Calculated properties

NaMgRhH$_6$ (P$\bar{3}$1c) was studied in r²SCAN, where its volume equals 10.5 Å³/atom.
Within r2SCAN shifted to the HSE06 gap, PbCu3V2O8Cl2 (Ibam) is found to have a refractive index at long wavelengths of 2.16, an electronic permittivity of 4.67, a refractive index at 589 nm of 2.25, a birefringence at long wavelengths of 0.081, a birefringence at 589 nm of 0.091 and a Abbe number of 14. Experimentally, it has a refractive index of 2.35 (leningradite, single crystal, at 589 nm, greatest principal value).
Within r2SCAN shifted to the HSE06 gap, Cu$_6$Hg$_3$Sb$_4$S$_{12}$ (R3) is found to have a refractive index at long wavelengths of 3.22, an electronic permittivity of 10.4, a refractive index at 589 nm of 3.90, a birefringence at long wavelengths of 0.016, a birefringence at 589 nm of 0.236 and an onset of direct absorption at 1 per μm of 1.14 eV.
Within HSE06 with r2SCAN's spin-orbit shift, a HfNCl/Sb$_2$Te$_3$ van der Waals heterostructure is found to have a calculated lower sheet's gap of 0.718 eV and a calculated upper sheet's gap of 3.37 eV.
Within PBEsol, Sc3GeS2 (Immm) is found to have a shear modulus of 63 GPa and a Young's modulus of 156 GPa.
amorphous Si$_{0.53}$Ba$_{0.36}$Al$_{0.11}$O$_{1.58}$ was studied in r2SCAN with HSE06's shift (remark: a learned potential made the glass), where its calculated Tauc gap equals 6.044 eV and its refractive index at 633 nm equals 1.642.
V$_3$Pt$_5$ (P2/m) (on the lattice of Mn3Pt5) was studied in PBEsol+DMFT, where its largest lasting moment of a d shell in the paramagnet equals 0.871 μB, its largest instantaneous moment of a d shell equals 2.095 μB and its mass enhancement of the quasiparticles equals 1.525.
Bi$_2$GaAlO$_6$ (P2$_1$/c) was studied in r²SCAN, where its mean Bader charge (Bi) equals 1.98 e, its mean Bader charge (Ga) equals 2.01 e, its mean Bader charge (Al) equals 2.59 e and its mean Bader charge (O) equals -1.43 e.
Within r²SCAN, Zn$_2$MnI$_6$ (P$\bar{3}$1m) is found to have a largest spin moment on one atom of 4.451 μB.
Within r²SCAN, AgCu2PdF8 (C2/m) is found to have a density of 5.32 g/cm³.
Mg2AgAl3 (R-3m) was studied in r²SCAN, where its elastic constant (C11) equals 108 GPa, its elastic constant (C12) equals 56.9 GPa, its elastic constant (C13) equals 49.7 GPa, its elastic constant (C33) equals 136 GPa, its elastic constant (C44) equals 25.0 GPa and its elastic constant (C14) equals 2.9 GPa.
KNa$_3$F$_4$ (Cmmm) was studied in HSE06, where its calculated band gap equals 8.22 eV.